DFT results

RhS2O6F2 [P-1, triclinic] / r2SCAN+rVV10 / constant-volume heat capacity at 50 K 44 J/(mol K) / constant-volume heat capacity at 100 K 88 J/(mol K) / constant-volume heat capacity at 200 K 143 J/(mol K) / constant-volume heat capacity at 298 K 179 J/(mol K) / constant-volume heat capacity at 600 K 235 J/(mol K) / constant-volume heat capacity at 1000 K 257 J/(mol K)
RhPO4 [Imma] / r2SCAN / constant-volume heat capacity at 50 K 8.4 J/(mol K) / constant-volume heat capacity at 100 K 31.2 J/(mol K) / constant-volume heat capacity at 200 K 69.6 J/(mol K) / constant-volume heat capacity at 298 K 94.8 J/(mol K) / constant-volume heat capacity at 600 K 129.0 J/(mol K) / constant-volume heat capacity at 1000 K 141.0 J/(mol K)
MnCrVSe4 [Cm, monoclinic] / r2SCAN / constant-volume heat capacity at 50 K 51.1 J/(mol K) / constant-volume heat capacity at 100 K 114.8 J/(mol K) / constant-volume heat capacity at 200 K 155.4 J/(mol K) / constant-volume heat capacity at 298 K 165.2 J/(mol K) / constant-volume heat capacity at 600 K 172.2 J/(mol K) / constant-volume heat capacity at 1000 K 173.6 J/(mol K)
AlMoO4 [Cmmm, orthorhombic] / r2SCAN+U / constant-volume heat capacity at 50 K 7.2 J/(mol K) / constant-volume heat capacity at 100 K 30.0 J/(mol K) / constant-volume heat capacity at 200 K 76.8 J/(mol K) / constant-volume heat capacity at 298 K 105.0 J/(mol K) / constant-volume heat capacity at 600 K 135.0 J/(mol K) / constant-volume heat capacity at 1000 K 144.0 J/(mol K)